We ran r²SCAN on Ag$_2$Mg$_{13}$ (P$\bar{1}$, no. 2) and found that its volume of the unit cell (15 atoms) is 318.4 Å³. When Ge3Si5C4 (P3m1) is calculated with GFN1-xTB (tight binding), the volume of the unit cell (12 atoms) is 188.8 Å³.